First-principles data

We ran DFT-PBEsol on β-brass (ZnCu) (Pm-3m) (-1.5% isotropic strain within the (111) plane) and found that its lowest optical phonon frequency at Γ (imaginary shown as negative) is 203.8 cm⁻¹.